Calculated properties

Calculations on KBr₂F₈ (#12) with r²SCAN+rVV10 shifted to the HSE06 gap yield a theoretical onset–gap separation (E_onset − E_gap) of 0.05 eV, an E_onset (direct absorption, α = 10/μm) of 1.35 eV and an ideal solar cell efficiency for a 0.5 μm thick absorber with direct absorption only of 19.1 %. With r²SCAN shifted to the HSE06 gap, we obtain for Li₂YScS₄ (#10) a theoretical onset–gap separation (E_onset − E_gap) of 1.04 eV, an E_onset (direct absorption, α = 10/μm) of 3.82 eV, a direct-transition absorption coefficient α(589 nm) of 0.00 per μm and an ideal solar cell efficiency for a 0.5 μm thick absorber with direct absorption only of 1.5 %. Calculations on Ni₇UO₂(BO₄)₂(BO₃)₂ (#58) with r²SCAN+U shifted to the HSE06 gap yield a theoretical onset–gap separation (E_onset − E_gap) of 0.29 eV, an E_onset (direct absorption, α = 10/μm) of 3.30 eV, a direct-transition absorption coefficient α(589 nm) of 0.00 per μm and an ideal solar cell efficiency for a 0.5 μm thick absorber with direct absorption only of 10.7 %. Calculations on Na3Bi (P-3c1) with r²SCAN+rVV10 shifted to the HSE06 gap yield a theoretical onset–gap separation (E_onset − E_gap) of 0.18 eV, an E_onset (direct absorption, α = 10/μm) of 1.86 eV, a direct-transition absorption coefficient α(589 nm) of 27 per μm and an ideal solar cell efficiency for a 0.5 μm thick absorber with direct absorption only of 2.3 %. Calculations on PtTeCl₂ (#11) with r²SCAN+rVV10 shifted to the HSE06 gap yield a theoretical onset–gap separation (E_onset − E_gap) of 0.32 eV, an E_onset (direct absorption, α = 10/μm) of 2.56 eV, a direct-transition absorption coefficient α(589 nm) of 0.00 per μm and an ideal solar cell efficiency for a 0.5 μm thick absorber with direct absorption only of 12.4 %. With r²SCAN+rVV10 shifted to the HSE06 gap, we obtain for AuScSnTe₃ (#11) a theoretical onset–gap separation (E_onset − E_gap) of 0.19 eV, an E_onset (direct absorption, α = 10/μm) of 1.60 eV, a direct-transition absorption coefficient α(589 nm) of 38 per μm and an ideal solar cell efficiency for a 0.5 μm thick absorber with direct absorption only of 18.6 %. With r²SCAN shifted to the HSE06 gap, we obtain for Na₆(AsF₆)F₆ (#2) a theoretical onset–gap separation (E_onset − E_gap) of 0.00 eV, an E_onset (direct absorption, α = 10/μm) of 2.61 eV, a direct-transition absorption coefficient α(589 nm) of 0.00 per μm and an ideal solar cell efficiency for a 0.5 μm thick absorber with direct absorption only of 10.1 %. With r²SCAN+U+rVV10 shifted to the HSE06 gap, we obtain for K₂Hg₂NiBr₈ (#2) a theoretical onset–gap separation (E_onset − E_gap) of 0.34 eV, an E_onset (direct absorption, α = 10/μm) of 3.41 eV, a direct-transition absorption coefficient α(589 nm) of 0.00 per μm and an ideal solar cell efficiency for a 0.5 μm thick absorber with direct absorption only of 4.2 %.